Simulation summary

## rhombohedral MoCo₃ intermetallic in R3̄m
r²SCAN results
total spin moment: 0.00 μB per formula unit

## trigonal AgPd₃Hf₄Ti₈S₂₄ in P3̄1m
r²SCAN results
total spin moment: 0.00 μB per formula unit

## trigonal rubidium magnesium aluminum hydride (RbMgAlH₆) in P3m1
r²SCANh results
total spin moment: 0.00 μB per formula unit

## tetragonal magnesium cerium neodymium silicide (Mg₄CeNdSi₄) in I4/mmm
HISS results
remark: another spin order may be lower
total spin moment: 4.61 μB per formula unit

## orthorhombic BaV₃Rh₅ intermetallic in Pnma
r²SCAN results
total spin moment: 0.00 μB per formula unit

## hexagonal aluminum tungsten nitride (AlW₆N₉) in P6₃/mcm
r²SCAN results
total spin moment: 0.00 μB per formula unit

## LiNbO3-type ZnSnO3 in R3c
r²SCAN results
total spin moment: 0.00 μB per formula unit

## hexagonal VSSe in P6̄m2
LDA (VWN) results
total spin moment: 0.16 μB per formula unit

## Zn2SiS4 in I-42m
r²SCAN results
total spin moment: 0.00 μB per formula unit

## triclinic calcium manganese diphosphate in P1̄
PBE+U results
remark: other calculations of this phase find no net moment
total spin moment: 5.00 μB per formula unit

## TiNiAu2 in Pmmn
r²SCAN results
total spin moment: 0.00 μB per formula unit

## tetragonal Hf₂Pb intermetallic in I4/mcm
r²SCAN results
total spin moment: 0.00 μB per formula unit

## CrB11S12O54 in P1
r²SCAN+rVV10 results
remark: the magnetic order is undecided
total spin moment: 3.00 μB per formula unit

## hexagonal titanium chromium germanide (Ti₃Cr₂Ge₃) in P6₃/mcm
GGA-PBEsol results
total spin moment: 0.00 μB per formula unit

## triclinic Sc₃In₃N₂O₂F₂₀ in P1̄
r²SCAN results
total spin moment: 0.00 μB per formula unit

## tetragonal YZr₂Ru₃ intermetallic in P4/mmm
r²SCAN results
total spin moment: 0.00 μB per formula unit

## cubic HfCoRhZn intermetallic in F4̄3m
r²SCAN results
total spin moment: 0.00 μB per formula unit

## tetragonal titanium niobium germanide (TiNb₄Ge₃) in I4/mcm
r²SCAN results
total spin moment: 0.00 μB per formula unit

## CoNiSi in P63/mmc
GGA-PBEsol results
total spin moment: 0.21 μB per formula unit

## Mn2S3 in R-3c
GGA-PBEsol results
remark: not the ground state
total spin moment: 4.00 μB per formula unit

## chalcostibite CuSbS2 in Pnma
r²SCAN+rVV10 results
total spin moment: 0.00 μB per formula unit

## tetragonal HfZn₃ intermetallic in I4/mmm
r²SCAN results
total spin moment: 0.00 μB per formula unit

## orthorhombic Mn₂Fe₅Co intermetallic in Amm2
GGA-PBE results
remark: another spin order may be lower
total spin moment: 14.90 μB per formula unit

## orthorhombic Ag₂MnSiO₄ in Pmn2₁
r²SCAN+rVV10 results
total spin moment: 0.00 μB per formula unit